First-principles data

According to Stillinger-Weber (force field), Hg3ZnS2Se2 in P3m1 has an elastic tensor component C44 of 21.72 GPa, a ν_VRH of 0.336, a speed of sound (longitudinal, polycrystalline) of 3.635 km/s, a shear sound speed (polycrystalline) of 1.806 km/s and a ΘD (elastic) of 206.0 K.
At the HSE06 with spin–orbit coupling level, Zn2SnTe4 in P-42m shows an intrinsic S at T = 300 K (DOS scattering model) of -276 μV K⁻¹, an intrinsic S at T = 600 K (DOS scattering model) of -178 μV K⁻¹ and an intrinsic S at T = 900 K (DOS scattering model) of -150 μV K⁻¹.
According to r2SCAN+U, Ca2CoIrO6 in P21/c has a DOS effective mass md* of the conduction band of 7.5 m0, an effective density of states in the conduction band at 300 K of 5.2e+20 cm^-3, a splitting between the lowest CB and the next like-spin CB of 0.00 eV, a hole effective mass mp* of 7.0 m0, a hole DOS effective mass of 8.9 m0 and a VB effective density of states at 300 K of 6.7e+20 cm^-3.
According to r2SCAN with the gap of HSE06, with independent particles, Ca3Sn2O7 in Cmc21 has a thin-film extinction coefficient (k) at λ = 193 nm of 0.32 and a refractive index n of the film at 193 nm of 2.21.
At the r2SCAN+rVV10 level, K2TcI6 in P21/c (at 300 K) shows a phonon thermal conductivity in the a direction inside one 100 nm grain of 0.24 W/m·K, a lattice thermal conductivity along the b axis within a single 100 nm grain of 0.27 W/m·K and a phonon thermal conductivity in the c direction inside one 100 nm grain of 0.29 W/m·K.
According to MACE-MPA-0 (machine-learned potential), Ba2PbV6O18 in C222 has a ΘD (elastic) of 277.1 K.
At the DFT (r2SCAN) level, SrPd3Ga2 in P6/mmm shows an elastic tensor component C11 of 169 GPa, an elastic tensor component C12 of 64.7 GPa, an elastic tensor component C13 of 79.8 GPa, an elastic tensor component C33 of 222 GPa and an elastic tensor component C44 of 51.1 GPa.
At the r2SCAN with spin–orbit coupling level, electrons in the conduction band of K2TiS3 in C2/c shows a Seebeck coefficient S at T = 900 K and doping concentration 1e+18 cm⁻³ of -709 μV K⁻¹, a Seebeck coefficient S at T = 900 K and doping concentration 1e+19 cm⁻³ of -517 μV K⁻¹, a Seebeck coefficient S at T = 900 K and doping concentration 1e+20 cm⁻³ of -317 μV K⁻¹ and a Seebeck coefficient S at T = 900 K and doping concentration 1e+21 cm⁻³ of -108 μV K⁻¹.
At the DFT (r2SCAN) level, YMn4Ga8 in I4/mmm shows an average volume of yttrium atoms by Bader partitioning of 16.0 Å3, an average volume of manganese atoms by Bader partitioning of 13.2 Å3 and an average volume of gallium atoms by Bader partitioning of 17.3 Å3.
At the DFT (PBEsol) level, MgHoSn in I4/mmm shows a cell volume per atom of 25 Å^3/atom.
According to sX-LDA, CdY2ScN in P4/mmm (fixed MgY2ScN cell) has an average DOS within approximately ±0.2 eV of the Fermi level of 0.570 states/eV per atom.
According to DFT (r2SCAN), PtIn8O8 in Fm-3m has a Pt RMS displacement per axis at 298 K of 0.063 Å, an In RMS displacement per axis at 298 K of 0.076 Å and an O RMS displacement per axis at 298 K of 0.083 Å.
According to r2SCAN+U, Ca2MnAl2Si4BO16 in P-1 has an energy above the convex hull of 77 meV atom⁻¹ and a theoretical density of 3.30 g/cc.
At the DFT (r2SCAN) level, Li4RhZrO6 in C2 shows a mean-field transition temperature TMF of 25 K, a Weiss constant θ of 25 K, a spin-wave bandwidth of 25 meV, a spin-wave stiffness coefficient of 52 meV Å² and a magnetic exchange stiffness (Aex) of 0.18 pJ/m.
At the vdW-DF3-opt1 level, NaCu2 in Fd-3m shows a cell volume per atom of 15 Å^3/atom.
At the DFT (PBEsol) level, MgScCu4 in F-43m (remark: without LO-TO splitting) shows a highest optical phonon frequency at Γ of 310 cm-1.
At the HSE06 with spin–orbit coupling level, electrons in the conduction band of Ca5Al2P6 in Pbam shows a peak thermoelectric power factor per relaxation time at 300 K of 7.3 ×10¹⁰ W/(m K² s), a peak thermoelectric power factor per relaxation time at 600 K of 16 ×10¹⁰ W/(m K² s) and a peak thermoelectric power factor per relaxation time at 900 K of 23 ×10¹⁰ W/(m K² s).
At the DFT (r2SCAN) level, PtO(PO4) in C2/c shows a magnetic moment per atom of 0.0 μB/atom.
At the DFT (r2SCAN) level, Hf2CuAs(012) in P21/m shows an E_vac − EF of 4.0 eV.
At the DFT (r2SCAN) level, B19 MoRh in Pmma shows an imaginary part of the interband dielectric function at 3 eV of 30 and an imaginary part of the interband dielectric function at 5 eV of 11.
According to DFT (r2SCAN), YIr2Al4 in Pnma has a Drude plasma frequency of 3.41 eV, a vF,rms of 3.89 ×10⁵ m/s, an interconnect figure of merit ρλ of 18.1 ×10⁻¹⁶ Ω m², a lowest plasma frequency ωp of 2.40 eV, a largest principal plasma frequency of 4.66 eV and a resistivity × MFP along the best axis of 10.6 ×10⁻¹⁶ Ω m².
At the DFT (r2SCAN) level, BaCa2RuO5 in Immm shows a shear modulus G of 69.9 GPa, an elastic modulus (E) of 178 GPa, a Poisson ratio (ν) of 0.28, a theoretical density of 5.29 g/cc, a bulk modulus of 131 GPa and an AU of 0.71.
According to DFT (r2SCAN), ordered In0.25Ga0.25Al0.5N in C2/m (P = 4 GPa) has a cell volume per atom of 10 Å^3/atom.
At the DFT (r2SCAN) level, Ba2SH2 in I4/mmm shows a cell volume per atom of 23 Å^3/atom.
According to r2SCAN shifted to the HSE06 gap with spin–orbit coupling, LiLaTh2N4 in Cmcm has a real part of the refractive index for E ∥ a at 589 nm of 3.03, a n (E ∥ b, λ = 589 nm) of 2.94 and a refractive index for 589 nm light polarised parallel to the c-axis of 2.71.
According to DFT (PBEsol), LaFeIrGa2 in I-4m2 has a ΔEf of -0.5 eV per atom.
According to r2SCAN shifted to the HSE06 gap, argyrodite Cu8SiS6 has a real part of the refractive index for E ∥ a at 589 nm of 3.27, a n (E ∥ b, λ = 589 nm) of 3.21 and a refractive index for 589 nm light polarised parallel to the c-axis of 3.25.
At the DFT (r2SCAN) level, CuRh3O6 in R3 shows a magnetic moment per atom of 0.2 μB/atom.
At the r2SCAN+rVV10 and r2SCAN level, ZnBeTe2 in I-42d shows a maximum thickness-shear electromechanical coupling coefficient k² of 0.4 %, a largest effective e31 of a substrate-clamped film of 0.13 C m⁻² and a max. energy harvesting FoM of 0.2 GPa.
According to DFT (r2SCAN), Zr3MnCo7Ir in R3m has a site-projected magnetic moment of Mn of 3.97 μB and a site-projected magnetic moment of Ir of 0.39 μB.
According to HSE06 with spin–orbit coupling, positive charge carriers (holes) in CaAg2SiTe4 in I-42m has a (S²σ/τ)_max at T = 300 K subject to abs(S) ≥ 100 μV/K of 9.2 ×10¹⁰ W/(m K² s).
According to DFT (r2SCAN), LuYCo4(130) in Immm has an E_vac − EF of 3.5 eV.